[r2SCAN] Ru₆WTi₅ in #71: unscreened Drude plasma frequency ħω_p = 3.70 eV, smallest principal value of unscreened ħω_p = 3.45 eV, lowest plasmon energy = 10.69 eV, solar absorptance of an opaque sample = 42 %, T_lum (film thickness 10 nm) = 11 %, hyperbolic spectral bandwidth Δ(ħω) = 0.00 eV
[r2SCAN] GaInMg₂La in #107: unscreened Drude plasma frequency ħω_p = 3.49 eV, smallest principal value of unscreened ħω_p = 2.66 eV, lowest plasmon energy = 12.07 eV, localized surface plasmon resonance quality factor −ε_1/ε_2 at 633 nm = 0.15, solar absorptance of an opaque sample = 40 %, T_lum (film thickness 10 nm) = 24 %
[r2SCAN] Ta2Nb3Mo2 in C2/m: unscreened Drude plasma frequency ħω_p = 6.03 eV, smallest principal value of unscreened ħω_p = 5.87 eV, lowest plasmon energy = 10.58 eV, localized surface plasmon resonance quality factor −ε_1/ε_2 at 633 nm = 0.11, solar absorptance of an opaque sample = 33 %, T_lum (film thickness 10 nm) = 19 %
[r2SCAN] Cu₃MnZr₄ in #123: unscreened Drude plasma frequency ħω_p = 4.06 eV, smallest principal value of unscreened ħω_p = 3.15 eV, lowest plasmon energy = 14.09 eV, localized surface plasmon resonance quality factor −ε_1/ε_2 at 633 nm = 0.15, solar absorptance of an opaque sample = 42 %, T_lum (film thickness 10 nm) = 34 %
[r2SCAN] IrCoFeV in #47: unscreened Drude plasma frequency ħω_p = 4.89 eV, smallest principal value of unscreened ħω_p = 4.35 eV, lowest plasmon energy = 21.59 eV, solar absorptance of an opaque sample = 36 %, T_lum (film thickness 10 nm) = 8 %, hyperbolic spectral bandwidth Δ(ħω) = 0.00 eV
[r2SCAN] UBC (uranium borocarbide) in #63: unscreened Drude plasma frequency ħω_p = 1.89 eV, lowest plasmon energy = 18.36 eV, localized surface plasmon resonance quality factor −ε_1/ε_2 at 633 nm = 0.03, solar absorptance of an opaque sample = 48 %, T_lum (film thickness 10 nm) = 28 %, avg. Im ε_inter for λ from 800 to 2500 nm = 32
[r2SCAN] ZnCuPtNb in #216: unscreened Drude plasma frequency ħω_p = 1.52 eV, lowest plasmon energy = 14.60 eV, interband transition threshold = 0.46 eV, localized surface plasmon resonance quality factor −ε_1/ε_2 at 633 nm = 0.19, solar absorptance of an opaque sample = 43 %, T_lum (film thickness 10 nm) = 20 %
[r2SCAN] In₂NiSc₆ in #189: unscreened Drude plasma frequency ħω_p = 2.95 eV, smallest principal value of unscreened ħω_p = 1.56 eV, lowest plasmon energy = 13.09 eV, localized surface plasmon resonance quality factor −ε_1/ε_2 at 633 nm = 0.05, solar absorptance of an opaque sample = 49 %, T_lum (film thickness 10 nm) = 34 %
[r2SCAN] Au₈Cu₄La in #139: unscreened Drude plasma frequency ħω_p = 4.72 eV, smallest principal value of unscreened ħω_p = 3.98 eV, localized surface plasmon resonance quality factor −ε_1/ε_2 at 633 nm = 0.82, solar absorptance of an opaque sample = 31 %, T_lum (film thickness 10 nm) = 33 %, hyperbolic spectral bandwidth Δ(ħω) = 0.00 eV
[r2SCAN] RuMgY in #14: unscreened Drude plasma frequency ħω_p = 2.28 eV, smallest principal value of unscreened ħω_p = 2.14 eV, lowest plasmon energy = 11.91 eV, localized surface plasmon resonance quality factor −ε_1/ε_2 at 633 nm = 0.06, solar absorptance of an opaque sample = 42 %, T_lum (film thickness 10 nm) = 21 %
[r2SCAN] Ca3Ga8 in Immm: unscreened Drude plasma frequency ħω_p = 4.33 eV, smallest principal value of unscreened ħω_p = 1.73 eV, lowest plasmon energy = 13.30 eV, solar absorptance of an opaque sample = 43 %, T_lum (film thickness 10 nm) = 18 %, hyperbolic spectral bandwidth Δ(ħω) = 0.12 eV
[r2SCAN] Zn₃Au₂Ba in #12: unscreened Drude plasma frequency ħω_p = 4.11 eV, smallest principal value of unscreened ħω_p = 2.32 eV, lowest plasmon energy = 8.83 eV, localized surface plasmon resonance quality factor −ε_1/ε_2 at 633 nm = 0.83, solar absorptance of an opaque sample = 30 %, T_lum (film thickness 10 nm) = 29 %
[r2SCAN] Al₄NiLa in #51: unscreened Drude plasma frequency ħω_p = 3.18 eV, smallest principal value of unscreened ħω_p = 2.83 eV, lowest plasmon energy = 14.00 eV, solar absorptance of an opaque sample = 40 %, T_lum (film thickness 10 nm) = 15 %, hyperbolic spectral bandwidth Δ(ħω) = 0.00 eV
[r2SCAN] Mg3Si2 in C2/c: unscreened Drude plasma frequency ħω_p = 3.47 eV, smallest principal value of unscreened ħω_p = 2.71 eV, lowest plasmon energy = 14.25 eV, solar absorptance of an opaque sample = 44 %, T_lum (film thickness 10 nm) = 9 %, hyperbolic spectral bandwidth Δ(ħω) = 0.00 eV
[r2SCAN] Sn₄IrMg in #140: unscreened Drude plasma frequency ħω_p = 3.98 eV, smallest principal value of unscreened ħω_p = 2.83 eV, lowest plasmon energy = 14.56 eV, solar absorptance of an opaque sample = 39 %, T_lum (film thickness 10 nm) = 18 %, hyperbolic spectral bandwidth Δ(ħω) = 0.00 eV
[r2SCAN] Rh₈Sr₃B₆ in #69: unscreened Drude plasma frequency ħω_p = 3.27 eV, smallest principal value of unscreened ħω_p = 3.11 eV, lowest plasmon energy = 13.00 eV, solar absorptance of an opaque sample = 50 %, T_lum (film thickness 10 nm) = 30 %, hyperbolic spectral bandwidth Δ(ħω) = 0.00 eV
[r2SCAN] RuRh4Al5 in P4/mmm: unscreened Drude plasma frequency ħω_p = 4.34 eV, smallest principal value of unscreened ħω_p = 4.20 eV, lowest plasmon energy = 20.19 eV, localized surface plasmon resonance quality factor −ε_1/ε_2 at 633 nm = 0.03, solar absorptance of an opaque sample = 46 %, T_lum (film thickness 10 nm) = 32 %
[r2SCAN+rVV10] NaI2 in C2/c: unscreened Drude plasma frequency ħω_p = 4.44 eV, smallest principal value of unscreened ħω_p = 0.02 eV, lowest plasmon energy = 4.01 eV, interband transition threshold = 6.16 eV, transparency bandwidth above the plasmon resonance = 2.15 eV, localized surface plasmon resonance quality factor −ε_1/ε_2 at 633 nm = 4.1
[r2SCAN] AlMoNb₁₄ in #123: unscreened Drude plasma frequency ħω_p = 5.59 eV, lowest plasmon energy = 11.53 eV, localized surface plasmon resonance quality factor −ε_1/ε_2 at 633 nm = 0.50, solar absorptance of an opaque sample = 31 %, T_lum (film thickness 10 nm) = 22 %, hyperbolic spectral bandwidth Δ(ħω) = 0.00 eV
[r2SCAN] Zr5Au3B in P63/mcm: unscreened Drude plasma frequency ħω_p = 2.12 eV, smallest principal value of unscreened ħω_p = 1.31 eV, lowest plasmon energy = 14.90 eV, localized surface plasmon resonance quality factor −ε_1/ε_2 at 633 nm = 0.29, solar absorptance of an opaque sample = 42 %, T_lum (film thickness 10 nm) = 24 %
[r2SCAN] Au₆ZrY in #25: unscreened Drude plasma frequency ħω_p = 4.06 eV, smallest principal value of unscreened ħω_p = 3.62 eV, lowest plasmon energy = 11.78 eV, localized surface plasmon resonance quality factor −ε_1/ε_2 at 633 nm = 0.00, solar absorptance of an opaque sample = 41 %, T_lum (film thickness 10 nm) = 30 %